Simulation summary

Within rSCAN, Zr7NbN8 [C2/m] is found to have a volume of the unit cell of 379.2 Å³ and a number of atoms in the cell of 32.
Within DFT (r2SCAN), Ag<sub>2</sub>Mg<sub>10</sub>La [Fmmm, No. 69] is found to have a unit-cell volume of 1178 Å³, a number of formula units Z of 4 and a volume per atom of 22.65 Å³.
Within DFT (r2SCAN), BeMn<sub>3</sub>Zr<sub>2</sub> [R-3m, No. 166] is found to have a cell volume V (hexagonal axes) of 283.1 Å³ and a number of formula units Z of 3.
Within DFT (PBEsol), MoNb<sub>4</sub>N<sub>5</sub> [Amm2, No. 38] is found to have a unit-cell volume (20 atoms) of 209.8 Å³.
Within PBEsol+D3(BJ), tetragonal germanium(IV) sulfide [I-42d, No. 122] (remark: doubtful: it relaxed to a cell whose proportions differ from the given one's by over 8%) is found to have a volume of the conventional unit cell of 257.2 Å³ and a number of formula units Z of 4.
Br<sub>3</sub>F [Cmc2<sub>1</sub>, No. 36] was studied in SevenNet-l3i5+D3(BJ) (machine-learned potential), where its unit-cell volume (Z = 4) equals 412.6 Å³.
W<sub>2</sub>CuO<sub>6</sub> [Immm, No. 71] was studied in r²SCAN+rVV10, where its unit-cell volume equals 409.7 Å³, its number of atoms in the cell equals 36 and its volume per atom equals 11.38 Å³.
Within HSE06+D3, CBrN [P4/nmm] is found to have a unit cell volume of 149.7 Å³ and a number of atoms in the cell of 6.
Within DFT (PBEsol), Ir<sub>3</sub>VTi<sub>4</sub> [I4/mmm, No. 139] is found to have a volume of the unit cell of 230.0 Å³ and a number of atoms in the cell of 16.
Hg<sub>3</sub>ZnTe<sub>4</sub> [Amm2, No. 38] was studied in DFT (PBEsol), where its unit cell volume equals 525.7 Å³ and its number of formula units Z equals 2.
Within DFT (r2SCAN), Al<sub>3</sub>Si [Pm-3m, No. 221] is found to have a unit cell volume of 61.28 Å³ and a number of atoms in the cell of 4.
InGaSe3 [P31c] was studied in r²SCAN+rVV10, where its unit cell volume (70 atoms) equals 1837 Å³.
Within r²SCAN+rVV10, PbGe3Se4 [Pm] is found to have a unit cell volume of 207.4 Å³ and a number of formula units Z of 1.
ZrGa2Ge [I4/mmm] was studied in DFT (LDA), where its unit cell volume equals 133.1 Å³ and its number of formula units Z equals 2.
Within DFT (PBE), PdAg<sub>2</sub>P<sub>2</sub>O<sub>7</sub> [C2/c, No. 15] is found to have a cell volume (48 atoms) of 693.1 Å³.
PdCo<sub>2</sub>FeN [P4/mmm, No. 123] was studied in SevenNet-0 (machine-learned potential), where its unit cell volume equals 53.69 Å³ and its number of formula units Z equals 1.